{"compound": "Ti2CaO4", "space_group": "Cmcm", "system": "at 600 K", "method": "r2SCAN+U", "cubic-to-harmonic force ratio in percent at classical thermal displacements": 21, "4ph percentage of the scattering rate of heat-carrying modes": 14, "coherence contribution to lattice thermal conductivity in percent": 12}
{"compound": "antimony trisulfide (Sb2S3)", "space_group": "C2/m", "system": "at 300 K", "method": "r2SCAN+rVV10", "cubic-to-harmonic force ratio in percent at classical thermal displacements": 18, "4ph percentage of the scattering rate of heat-carrying modes": 15, "coherence contribution to lattice thermal conductivity in percent": 14}
{"compound": "actinium bromide (AcBr3)", "space_group": "P6_3/m", "system": "at 600 K", "method": "r2SCAN+rVV10", "cubic-to-harmonic force ratio in percent at classical thermal displacements": 26, "4ph percentage of the scattering rate of heat-carrying modes": 10, "coherence contribution to lattice thermal conductivity in percent": 18}
{"compound": "FeSeS", "space_group": "Pmn2_1", "system": "at 300 K", "method": "r2SCAN meta-GGA", "cubic-to-harmonic force ratio in percent at classical thermal displacements": 10, "4ph percentage of the scattering rate of heat-carrying modes": 4, "coherence contribution to lattice thermal conductivity in percent": 0.00}
{"compound": "dehydroxylated pyrophyllite (Al2Si4O11)", "space_group": "P-1", "system": "at 300 K", "method": "r2SCAN+rVV10", "cubic-to-harmonic force ratio in percent at classical thermal displacements": 13}
{"compound": "CaBaSi", "space_group": "P4/nmm", "system": "at 600 K", "method": "r2SCAN meta-GGA", "cubic-to-harmonic force ratio in percent at classical thermal displacements": 25, "4ph percentage of the scattering rate of heat-carrying modes": 27, "coherence contribution to lattice thermal conductivity in percent": 10}
{"compound": "KSbP2O8", "space_group": "R-3", "system": "at 300 K", "method": "r2SCAN meta-GGA", "cubic-to-harmonic force ratio in percent at classical thermal displacements": 14, "4ph percentage of the scattering rate of heat-carrying modes": 24, "coherence contribution to lattice thermal conductivity in percent": 13}
{"compound": "AgGeO(AsO4)", "space_group": "C2/c", "system": "at 600 K", "method": "r2SCAN meta-GGA", "cubic-to-harmonic force ratio in percent at classical thermal displacements": 22, "4ph percentage of the scattering rate of heat-carrying modes": 17, "coherence contribution to lattice thermal conductivity in percent": 34}
{"compound": "Bi2Sr2O5", "space_group": "P2_1/c", "system": "at 300 K", "method": "r2SCAN meta-GGA", "cubic-to-harmonic force ratio in percent at classical thermal displacements": 19, "4ph percentage of the scattering rate of heat-carrying modes": 14, "coherence contribution to lattice thermal conductivity in percent": 27}
{"compound": "ScYSrTe4", "space_group": "P2/m", "system": "at 300 K", "method": "r2SCAN+rVV10", "cubic-to-harmonic force ratio in percent at classical thermal displacements": 19, "4ph percentage of the scattering rate of heat-carrying modes": 6, "coherence contribution to lattice thermal conductivity in percent": 3}
{"compound": "Mg3SiO4F2", "space_group": "Pnma", "system": "at 300 K", "method": "r2SCAN meta-GGA", "cubic-to-harmonic force ratio in percent at classical thermal displacements": 14, "4ph percentage of the scattering rate of heat-carrying modes": 4, "coherence contribution to lattice thermal conductivity in percent": 7}
{"compound": "RBBF (RbBe2(BO3)F2)", "space_group": "R-3c", "system": "at 300 K", "method": "r2SCAN meta-GGA", "cubic-to-harmonic force ratio in percent at classical thermal displacements": 14, "4ph percentage of the scattering rate of heat-carrying modes": 19, "coherence contribution to lattice thermal conductivity in percent": 8}
{"compound": "Ga2Ca3P4", "space_group": "C2/c", "system": "at 600 K", "method": "r2SCAN meta-GGA", "cubic-to-harmonic force ratio in percent at classical thermal displacements": 26, "4ph percentage of the scattering rate of heat-carrying modes": 22, "coherence contribution to lattice thermal conductivity in percent": 30}
{"compound": "Cu2HgSiSe2S2", "space_group": "C2", "system": "at 300 K", "method": "r2SCAN meta-GGA", "cubic-to-harmonic force ratio in percent at classical thermal displacements": 22, "4ph percentage of the scattering rate of heat-carrying modes": 26, "coherence contribution to lattice thermal conductivity in percent": 7}
{"compound": "TmNaS2", "space_group": "R-3m", "system": "at 600 K", "method": "r2SCAN meta-GGA", "cubic-to-harmonic force ratio in percent at classical thermal displacements": 28, "4ph percentage of the scattering rate of heat-carrying modes": 16, "coherence contribution to lattice thermal conductivity in percent": 6}
{"compound": "Ni6O7", "space_group": "P-1", "system": "at 600 K", "method": "r2SCAN+U", "cubic-to-harmonic force ratio in percent at classical thermal displacements": 23, "4ph percentage of the scattering rate of heat-carrying modes": 7, "coherence contribution to lattice thermal conductivity in percent": 18}
{"compound": "AlGaSbAs", "space_group": "R3m", "system": "at 600 K", "method": "r2SCAN+rVV10", "cubic-to-harmonic force ratio in percent at classical thermal displacements": 23, "4ph percentage of the scattering rate of heat-carrying modes": 23, "coherence contribution to lattice thermal conductivity in percent": 1}
{"compound": "BaNi2As2O8", "space_group": "R-3", "system": "at 600 K", "method": "r2SCAN+U", "cubic-to-harmonic force ratio in percent at classical thermal displacements": 22, "4ph percentage of the scattering rate of heat-carrying modes": 15, "coherence contribution to lattice thermal conductivity in percent": 21}
{"compound": "CdMg3O4", "space_group": "Cmmm", "system": "at 300 K", "method": "r2SCAN meta-GGA", "cubic-to-harmonic force ratio in percent at classical thermal displacements": 15, "4ph percentage of the scattering rate of heat-carrying modes": 10, "coherence contribution to lattice thermal conductivity in percent": 6}
{"compound": "MgBa3GeN4", "space_group": "Pnna", "system": "at 300 K", "method": "r2SCAN meta-GGA", "cubic-to-harmonic force ratio in percent at classical thermal displacements": 17, "4ph percentage of the scattering rate of heat-carrying modes": 5, "coherence contribution to lattice thermal conductivity in percent": 14}
{"compound": "Ca2NI", "space_group": "P6_3/mmc", "system": "at 300 K", "method": "r2SCAN meta-GGA", "cubic-to-harmonic force ratio in percent at classical thermal displacements": 16, "4ph percentage of the scattering rate of heat-carrying modes": 8, "coherence contribution to lattice thermal conductivity in percent": 3}
{"compound": "CrGaTeO6", "space_group": "P4_2nm", "system": "at 300 K", "method": "r2SCAN+U", "cubic-to-harmonic force ratio in percent at classical thermal displacements": 12, "4ph percentage of the scattering rate of heat-carrying modes": 3, "coherence contribution to lattice thermal conductivity in percent": 1}
{"compound": "ZrCa6Se8", "space_group": "Fm-3m", "system": "at 600 K", "method": "r2SCAN+rVV10", "cubic-to-harmonic force ratio in percent at classical thermal displacements": 26, "4ph percentage of the scattering rate of heat-carrying modes": 12, "coherence contribution to lattice thermal conductivity in percent": 16}
{"compound": "GaKPH", "space_group": "P3m1", "system": "at 600 K", "method": "r2SCAN meta-GGA", "cubic-to-harmonic force ratio in percent at classical thermal displacements": 30, "4ph percentage of the scattering rate of heat-carrying modes": 21, "coherence contribution to lattice thermal conductivity in percent": 8}